Simulation summary

compound & symmetry & functional & Sa (undoped, 900 K) [μV/K] & Seebeck coefficient Sc of the undoped material at 900 K [μV/K] \\
\hline
In2Te2S & #109 & r2SCAN + SOC & 356 & -762 \\